Calculated properties

Crystal  Space group  System  Theory  Remark  Result
rhombohedral InY2P  R-3m, rhombohedral  -  r²SCAN+rVV10  -  band centre from the Fermi level (filled shells, P 3p) -2.89 eV
TaWAl10  P312  -  PBEsol  without LO-TO splitting  top optical phonon 394 cm⁻¹
rhombohedral WLu6O12  R-3, rhombohedral  -  r²SCAN  -  electrons per atom (filled shells, O 2p) 4.9; band centre from the valence band top (filled shells, O 2p) -2.38 eV
cubic Co7Ir  Fm-3m, cubic  Ir_Co[0] center (next to 12 Co), 32 atoms per supercell  HISS  -  density of states within about 0.4 eV of the Fermi level 0.232 states/eV per atom; spin polarisation near the Fermi level -41.41 %; largest spin moment on one atom 2.209 μB